First-principles data

Sr₂CuSe₂O₆Cl₂ (P2₁/c, no. 14) by r2SCAN -> total spin moment 0.00 μB per formula unit
Ni3FePt4 (P4/mmm) by optB88-vdW (remark: another spin order may be lower) -> total magnetization 5.87 μB per formula unit
MnAu₄S₄ (I4̄2m, no. 121) by r2SCAN+rVV10 (remark: another spin order may be lower) -> total spin moment 3.86 μB/formula unit
HfZr2O6 (C2/c) by r2SCAN -> total magnetization 0.00 μB per formula unit
CaAg2Zn9 (I41/amd) by r2SCAN -> magnetic moment 0.00 μB/formula unit
Pu₄O₄ICl₃ (I4mm, no. 107) by PBEsol (remark: another spin order may be lower) -> total magnetic moment 20.00 μB/formula unit
AgMn₃N (P4̄m2, no. 115) by AM05 -> magnetic moment 0.00 μB/formula unit
In₃AsS₂ (Pmma, no. 51) by r2SCANh -> magnetic moment 0.00 μB/formula unit
LiBeB2N3 (C2) by PBE -> magnetic moment per formula unit 0.00 μB
FePdOTe (P4/nmm, no. 129) by r2SCAN (remark: other calculations of this phase find no net moment) -> total magnetic moment 3.78 μB per formula unit
NdB₃C₃ (R3̄c, no. 167) by r2SCAN (remark: 4f moments left out) -> magnetic moment per formula unit 0.00 μB
VMo2S4 (C2/m) by r2SCAN (remark: other calculations of this phase find no net moment) -> total magnetic moment per formula unit 2.74 μB
Fe₂LuSrO₅ (P4/mmm, no. 123) by r2SCAN (remark: another spin order may be lower) -> total spin moment per formula unit 8.50 μB
BaWSe4 (Pnma) by r2SCAN+rVV10 -> net moment 0.00 μB/formula unit
Ca₇GeTe₈F₄₈ (Imm2, no. 44) by r2SCAN -> total magnetic moment 0.00 μB/formula unit
MnNi2Pd3Ge3 (Amm2) by PBEsol (remark: another spin order may be lower) -> total magnetization 3.88 μB per formula unit
NbCrBa₂O₆ (Fm3̄m, no. 225) by rev-vdW-DF2 (remark: not the ground state) -> total spin moment 3.0 μB per formula unit
NiPd3Au7 (Cm) by PBEsol (remark: the magnetic order is undecided) -> net moment 0.33 μB/formula unit
SnNbP₃O₁₂ (R3c, no. 161) by r2SCANh -> magnetic moment 0.00 μB/formula unit
MnCoS₂ (R3m, no. 160) by r2SCAN -> net magnetic moment 0.00 μB per formula unit
Ga₂Y₃ (P4/mbm, no. 127) by r2SCAN -> total magnetic moment 0.00 μB/formula unit
niobium tin carbide MAX phase (P6₃/mmc, no. 194) by r2SCAN -> magnetic moment per formula unit 0.00 μB
NiMnRb₂F₈ (P2₁/c, no. 14) by PBE+U (remark: another spin order may be lower) -> total spin moment per formula unit 5.00 μB
SnCo₃Mn₂ (P3̄m1, no. 164) by LDA (remark: another spin order may be lower) -> total spin moment per formula unit 9.02 μB